First-principles data

HISS+SOC predicts that CdBe2Zn2Se5 (R3m) has a theoretical band gap of 2.68 eV.
DD-r²SCANH with spin-orbit coupling gives post-aragonite barium carbonate a theoretical band gap of 8.40 eV.
HISS predicts that the (010) surface of NbW2Mo3 (Cmmm) (9.5 Å film) has a theoretical band gap of 0.00 eV.
DFT-r2SCAN gives Hg2ZnO2(SeO4) (P-1) a theoretical band gap of 1.76 eV.